Computed values

RbCs₃S₂ (space group P4̄m2) / B3PW91 / calculated direct gap Eg,dir: 3.315 eV